compound & symmetry & theory & result \\
\hline
CoNi3Al4 & R-3m & EAM (force field) & cell volume (hexagonal axes, Z = 3) 274.5 Å³ \\
GdNpO$_5$ & C2/c & r²SCAN & unit cell volume (Z = 4) 441.8 Å³; volume per atom 15.78 Å³ \\
Ba$_3$MoO$_6$ & R$\bar{3}$ & r²SCAN & cell volume (hexagonal axes, Z = 6) 1103 Å³ \\
MgPtCuGa & F$\bar{4}$3m & SG4 & volume of the conventional unit cell 229.5 Å³; number of formula units Z 4; volume per atom 14.35 Å³ \\
Cd5Mg2Se7 & R3m & PET-MAD-S 1.6 (machine-learned potential) & unit cell volume (hexagonal axes, 42 atoms) 1180 Å³ \\
K$_3$AuC$_4$N$_4$ & R3c & PET-OMat-S (machine-learned potential) & unit-cell volume (hexagonal axes) 1502 Å³; number of atoms in the cell 72; volume per atom 20.86 Å³ \\
HgSiSe & P2$_1$/m & r²SCAN & volume of the unit cell (6 atoms) 143.1 Å³ \\
Ga$_2$AlInSe$_6$ & Cm & rev-vdW-DF2 & cell volume 491.3 Å³; number of atoms in the cell 20 \\
Ba$_4$PbBr$_{10}$ & I4/m & AM05 & unit-cell volume (30 atoms) 1077 Å³ \\
Be$_2$GeSiN$_4$ & C222$_1$ & r²SCAN & conventional cell volume 291.5 Å³; number of formula units Z 4 \\
2H-SnS2 & P-3m1 & optB86b-vdW & unit cell volume (Z = 1) 69.18 Å³ \\
Ba$_8$Bi$_2$O$_{11}$ & P2$_1$/c & r²SCAN & cell volume V (42 atoms) 853.4 Å³; volume per atom 20.32 Å³ \\